| Compound | Symmetry | System | Functional | Remark | Result |
|---|---|---|---|---|---|
| rhombohedral ZnC2S2O6F6 | R-3 | hole transport | r2SCAN with spin–orbit coupling | - | Seebeck coefficient (1e+18 cm⁻³ doping, 300 K) 741 uV/K; Seebeck coefficient (1e+19 cm⁻³ doping, 300 K) 543 uV/K; Seebeck coefficient (1e+20 cm⁻³ doping, 300 K) 344 uV/K; Seebeck coefficient (1e+21 cm⁻³ doping, 300 K) 144 uV/K |
| rhombohedral Ba2CdB6O12 | R-3 | negative charge carriers (e⁻) | r2SCAN with spin–orbit coupling | - | Seebeck coefficient (1e+18 cm⁻³ doping, 300 K) -419 uV/K; Seebeck coefficient (1e+19 cm⁻³ doping, 300 K) -227 uV/K; Seebeck coefficient (1e+20 cm⁻³ doping, 300 K) -77 uV/K |
| orthorhombic ordered Sn0.25Ge0.75O2 | Immm | negative charge carriers (e⁻) | HSE06 with spin–orbit coupling | - | Seebeck coefficient (1e+18 cm⁻³ doping, 300 K) -320 uV/K; Seebeck coefficient (1e+19 cm⁻³ doping, 300 K) -141 uV/K; Seebeck coefficient (1e+20 cm⁻³ doping, 300 K) -37 uV/K |
| BaIn(BF4)F2 | P1 | electrons | r2SCAN with spin–orbit coupling | - | Seebeck coefficient (1e+18 cm⁻³ doping, 300 K) -477 uV/K; Seebeck coefficient (1e+19 cm⁻³ doping, 300 K) -282 uV/K; Seebeck coefficient (1e+20 cm⁻³ doping, 300 K) -112 uV/K; Seebeck coefficient (1e+21 cm⁻³ doping, 300 K) -40 uV/K |
| alpha-NaOH | - | negative charge carriers (e⁻) | r2SCAN with spin–orbit coupling | - | Seebeck coefficient (1e+18 cm⁻³ doping, 300 K) -406 uV/K; Seebeck coefficient (1e+19 cm⁻³ doping, 300 K) -215 uV/K; Seebeck coefficient (1e+20 cm⁻³ doping, 300 K) -70 uV/K |
| ZnInGeAs3 | Cm | holes | r2SCAN with spin–orbit coupling | The undoped crystal's own electrons and holes change the coefficient by 10 μV/K or more up to 10¹⁹ per cm³ at 300 K, up to 10¹⁹ at 600 K and up to 10²⁰ at 900 K, and the second set's often at heavier doping and lower temperature too. Those values, of which some even have their sign reversed, hang on the gap, and on giving electrons and holes the same relaxation time. r2SCAN usually makes a gap too narrow. HSE06 gives these bands a gap of 0.25 eV | Seebeck coefficient (1e+18 cm⁻³ doping, 300 K) 37 uV/K; Seebeck coefficient (1e+19 cm⁻³ doping, 300 K) 167 uV/K; Seebeck coefficient (1e+20 cm⁻³ doping, 300 K) 76 uV/K; Seebeck coefficient (1e+21 cm⁻³ doping, 300 K) 32 uV/K |
| monoclinic Ag2Al2GeO6 | C2/m | negative charge carriers (e⁻) | r2SCAN with spin–orbit coupling | - | Seebeck coefficient (1e+18 cm⁻³ doping, 300 K) -420 uV/K; Seebeck coefficient (1e+19 cm⁻³ doping, 300 K) -228 uV/K; Seebeck coefficient (1e+20 cm⁻³ doping, 300 K) -78 uV/K |
| tetragonal KAuSe2 | P4/mbm | negative charge carriers (e⁻) | r2SCAN with spin–orbit coupling | The undoped crystal's own electrons and holes change the coefficient by 10 μV/K or more up to 10¹⁹ per cm³ at 900 K, and the second set's often at heavier doping and lower temperature too. Those values hang on the gap, and on giving electrons and holes the same relaxation time. r2SCAN usually makes a gap too narrow. HSE06 gives these bands a gap of 1.60 eV | Seebeck coefficient (1e+18 cm⁻³ doping, 300 K) -660 uV/K; Seebeck coefficient (1e+19 cm⁻³ doping, 300 K) -463 uV/K; Seebeck coefficient (1e+20 cm⁻³ doping, 300 K) -271 uV/K; Seebeck coefficient (1e+21 cm⁻³ doping, 300 K) -110 uV/K |
| ZnO2 | Pa-3 | electrons | HSE06 with spin–orbit coupling | - | Seebeck coefficient (1e+18 cm⁻³ doping, 300 K) -767 uV/K; Seebeck coefficient (1e+19 cm⁻³ doping, 300 K) -569 uV/K; Seebeck coefficient (1e+20 cm⁻³ doping, 300 K) -371 uV/K; Seebeck coefficient (1e+21 cm⁻³ doping, 300 K) -173 uV/K |
| rhombohedral TiNb3O6 | R-3 | negative charge carriers (e⁻) | r2SCAN+U with spin–orbit coupling | The undoped crystal's own electrons and holes change the coefficient by 10 μV/K or more up to 10¹⁸ per cm³ at 600 K and up to 10²⁰ at 900 K, and the second set's often at heavier doping and lower temperature too. Those values, of which some even have their sign reversed, hang on the gap, and on giving electrons and holes the same relaxation time. HSE06 gives these bands a gap of 1.36 eV | Seebeck coefficient (1e+18 cm⁻³ doping, 300 K) -715 uV/K; Seebeck coefficient (1e+19 cm⁻³ doping, 300 K) -517 uV/K; Seebeck coefficient (1e+20 cm⁻³ doping, 300 K) -320 uV/K; Seebeck coefficient (1e+21 cm⁻³ doping, 300 K) -131 uV/K |
| triclinic C16H8Cl2Cu2N4O2 | P-1 | negative charge carriers (e⁻) | r2SCAN with spin–orbit coupling | The undoped crystal's own electrons and holes change the coefficient by 10 μV/K or more up to 10¹⁹ per cm³ at 300 K, up to 10²⁰ at 600 K and up to 10²¹ at 900 K, and the second set's often at heavier doping and lower temperature too. Those values, of which some even have their sign reversed, hang on the gap, and on giving electrons and holes the same relaxation time. r2SCAN usually makes a gap too narrow. HSE06 gives these bands a gap of 0.80 eV; The electrons are so heavy that they may hop rather than move in bands, which the calculation assumes | Seebeck coefficient (1e+18 cm⁻³ doping, 300 K) -96 uV/K; Seebeck coefficient (1e+19 cm⁻³ doping, 300 K) -346 uV/K; Seebeck coefficient (1e+20 cm⁻³ doping, 300 K) -270 uV/K; Seebeck coefficient (1e+21 cm⁻³ doping, 300 K) -74 uV/K |
| K2PdBr4 | P4/mmm | holes | r2SCAN with spin–orbit coupling | The undoped crystal's own electrons and holes change the coefficient by 10 μV/K or more up to 10¹⁸ per cm³ at 900 K, and the second set's often at heavier doping and lower temperature too. Those values hang on the gap, and on giving electrons and holes the same relaxation time. r2SCAN usually makes a gap too narrow. HSE06 gives these bands a gap of 2.42 eV | Seebeck coefficient (1e+18 cm⁻³ doping, 300 K) 702 uV/K; Seebeck coefficient (1e+19 cm⁻³ doping, 300 K) 504 uV/K; Seebeck coefficient (1e+20 cm⁻³ doping, 300 K) 308 uV/K; Seebeck coefficient (1e+21 cm⁻³ doping, 300 K) 128 uV/K |
| monoclinic BaAg2TiF8 | P2/m | negative charge carriers (e⁻) | HSE06 with spin–orbit coupling | The electrons are so heavy that they may hop rather than move in bands, which the calculation assumes | Seebeck coefficient (1e+18 cm⁻³ doping, 300 K) -709 uV/K; Seebeck coefficient (1e+19 cm⁻³ doping, 300 K) -511 uV/K; Seebeck coefficient (1e+20 cm⁻³ doping, 300 K) -315 uV/K; Seebeck coefficient (1e+21 cm⁻³ doping, 300 K) -136 uV/K |
| trigonal La2GeI2 | P-3m1 | negative charge carriers (e⁻) | HSE06 with spin–orbit coupling | - | Seebeck coefficient (1e+18 cm⁻³ doping, 300 K) -506 uV/K; Seebeck coefficient (1e+19 cm⁻³ doping, 300 K) -310 uV/K; Seebeck coefficient (1e+20 cm⁻³ doping, 300 K) -137 uV/K; Seebeck coefficient (1e+21 cm⁻³ doping, 300 K) -31 uV/K |
| rhombohedral ZnO | R3m | hole transport | HSE06 with spin–orbit coupling | - | Seebeck coefficient (1e+20 cm⁻³ doping, 300 K) 256 uV/K; Seebeck coefficient (1e+21 cm⁻³ doping, 300 K) 101 uV/K |
| orthorhombic Ca3InP3 | Pnma | negative charge carriers (e⁻) | r2SCAN with spin–orbit coupling | - | Seebeck coefficient (1e+18 cm⁻³ doping, 300 K) -422 uV/K; Seebeck coefficient (1e+19 cm⁻³ doping, 300 K) -231 uV/K; Seebeck coefficient (1e+20 cm⁻³ doping, 300 K) -85 uV/K; Seebeck coefficient (1e+21 cm⁻³ doping, 300 K) -15 uV/K |